* La<sub>2</sub>CuIrO<sub>6</sub> (space group #12): r2SCAN ΔE to next VB (same spin) 0.10 eV
* Pr<sub>3</sub>OsO<sub>7</sub> (space group #63): r2SCAN ΔE to next VB (same spin) 0.00 eV
* KNaCmNbO5 (space group P4/nmm): r2SCAN ΔE to next VB (same spin) 0.68 eV
* Li<sub>2</sub>FeBr<sub>4</sub> (space group #65): r²SCAN+U ΔE to next VB (same spin) 0.04 eV
* Ra<sub>3</sub>MnO<sub>5</sub> (space group #140): r²SCAN+U ΔE to next VB (same spin) 0.11 eV
* FeGa<sub>2</sub>S<sub>4</sub> (iron thiogallate) (space group #82): r2SCAN ΔE to next VB (same spin) 1.07 eV
* SrFeO<sub>2</sub>Br (space group #12): r²SCAN+U ΔE to next VB (same spin) 0.32 eV
* Fe<sub>2</sub>TcCl<sub>8</sub> (space group #12): r²SCAN+U+rVV10 ΔE to next VB (same spin) 0.20 eV
* Na<sub>2</sub>Ca<sub>3</sub>PuO<sub>6</sub> (space group #12): r2SCAN ΔE to next VB (same spin) 0.11 eV
* CoRhF6 (space group P-1): r²SCAN+U ΔE to next VB (same spin) 0.01 eV
* beta-cupric pyrophosphate: r2SCAN ΔE to next VB (same spin) 0.15 eV
* Ni<sub>2</sub>CoTeO<sub>6</sub> (space group #146): r²SCAN+U ΔE to next VB (same spin) 0.00 eV
* Cs<sub>2</sub>MgNiCl<sub>6</sub> (space group #164): r²SCAN+U+rVV10 ΔE to next VB (same spin) 0.06 eV
* Cm<sub>3</sub>NbO<sub>7</sub> (space group #63): r2SCAN ΔE to next VB (same spin) 0.00 eV
* Au<sub>3</sub>Sb<sub>2</sub>F<sub>18</sub> (space group #14): r²SCAN+rVV10 ΔE to next VB (same spin) 0.51 eV
* CsLiFe2Cl6 (space group P1): r²SCAN+U+rVV10 ΔE to next VB (same spin) 0.03 eV
* natrochalcite-type Co$_{2}$H$_{3}$Mo$_{2}$NaO$_{10}$: r²SCAN+U ΔE to next VB (same spin) 0.02 eV
* NaPdPtO4 (space group Imma): r2SCAN ΔE to next VB (same spin) 0.00 eV
* Ba<sub>2</sub>NiF<sub>6</sub> (space group #139): r²SCAN+U ΔE to next VB (same spin) 0.00 eV